Computed values

AlSnTa (space group Imma) was studied in RPA@r2SCAN, where its energy of formation equals 0.03 eV/atom.

Within r2SCAN+U, melilite-type Ba2CoGe2O7 is found to have an energy of formation of -2.38 eV/atom.

Within r2SCAN, Al3FeRh2 (space group P4/mmm) (remark: doubtful: it includes the strain energy of another functional's geometry) is found to have an energy of formation of -0.85 eV/atom.

Within r2SCAN, O6RuSr3 (space group R-3) is found to have an energy of formation of -2.31 eV/atom.